Calculated properties

- Br6 Cs1 Pb2 Rb1 in Pmn2₁, orthorhombic: DFT-r2SCAN average distance d_avg from Rb to the 9 nearest atoms 3.667 Å